Computed values

C4H10ClN (Pnma, #62) | r2SCAN+rVV10 shifted to the HSE06 gap | direct-transition absorption onset at α = 1 × 10⁴ cm⁻¹ 6.80 eV | calculated absorption threshold measured from the band-gap energy 0.19 eV | direct-transition absorption onset at α = 10 × 10⁴ cm⁻¹ 7.24 eV | linear absorption coefficient (direct transitions, 589 nm) 0.00 per μm | limiting efficiency of a 0.5-micrometre-thick solar cell based on the direct absorption spectrum 0.0 %
ZrRb2IBr5 (I4mm, #107) | r2SCAN+rVV10 shifted to the HSE06 gap | direct-transition absorption onset at α = 1 × 10⁴ cm⁻¹ 3.22 eV | calculated absorption threshold measured from the band-gap energy 0.01 eV | direct-transition absorption onset at α = 10 × 10⁴ cm⁻¹ 3.57 eV | linear absorption coefficient (direct transitions, 589 nm) 0.00 per μm | limiting efficiency of a 0.5-micrometre-thick solar cell based on the direct absorption spectrum 2.7 %
Al3YN4 (Cm, #8) | r2SCAN shifted to the HSE06 gap | direct-transition absorption onset at α = 1 × 10⁴ cm⁻¹ 4.35 eV | calculated absorption threshold measured from the band-gap energy 0.64 eV | direct-transition absorption onset at α = 10 × 10⁴ cm⁻¹ 5.00 eV | linear absorption coefficient (direct transitions, 589 nm) 0.00 per μm | limiting efficiency of a 0.5-micrometre-thick solar cell based on the direct absorption spectrum 0.0 %
CaOHBr (P63mc, #186) | r2SCAN shifted to the HSE06 gap | direct-transition absorption onset at α = 1 × 10⁴ cm⁻¹ 5.81 eV | calculated absorption threshold measured from the band-gap energy 0.03 eV | direct-transition absorption onset at α = 10 × 10⁴ cm⁻¹ 6.85 eV | linear absorption coefficient (direct transitions, 589 nm) 0.00 per μm | limiting efficiency of a 0.5-micrometre-thick solar cell based on the direct absorption spectrum 0.0 %
HgSr2O2At2 (C2/m, #12) | r2SCAN+rVV10 shifted to the HSE06 gap | direct-transition absorption onset at α = 1 × 10⁴ cm⁻¹ 3.45 eV | calculated absorption threshold measured from the band-gap energy 0.53 eV | direct-transition absorption onset at α = 10 × 10⁴ cm⁻¹ 4.17 eV | linear absorption coefficient (direct transitions, 589 nm) 0.00 per μm | limiting efficiency of a 0.5-micrometre-thick solar cell based on the direct absorption spectrum 1.2 %
matlockite-type BaBrF (P4/nmm) | r2SCAN+rVV10 shifted to the HSE06 gap | direct-transition absorption onset at α = 1 × 10⁴ cm⁻¹ 6.85 eV | calculated absorption threshold measured from the band-gap energy 0.79 eV | direct-transition absorption onset at α = 10 × 10⁴ cm⁻¹ 7.23 eV | linear absorption coefficient (direct transitions, 589 nm) 0.00 per μm | limiting efficiency of a 0.5-micrometre-thick solar cell based on the direct absorption spectrum 0.0 %
SrCl2·6H2O (P321, #150) | r2SCAN+rVV10 shifted to the HSE06 gap | direct-transition absorption onset at α = 1 × 10⁴ cm⁻¹ 6.59 eV | calculated absorption threshold measured from the band-gap energy 0.09 eV | direct-transition absorption onset at α = 10 × 10⁴ cm⁻¹ 7.44 eV | linear absorption coefficient (direct transitions, 589 nm) 0.00 per μm | limiting efficiency of a 0.5-micrometre-thick solar cell based on the direct absorption spectrum 0.0 %
Bi2OF4 (C2/c, #15) | r2SCAN shifted to the HSE06 gap | direct-transition absorption onset at α = 1 × 10⁴ cm⁻¹ 5.84 eV | calculated absorption threshold measured from the band-gap energy 0.14 eV | direct-transition absorption onset at α = 10 × 10⁴ cm⁻¹ 6.18 eV | linear absorption coefficient (direct transitions, 589 nm) 0.00 per μm | limiting efficiency of a 0.5-micrometre-thick solar cell based on the direct absorption spectrum 0.0 %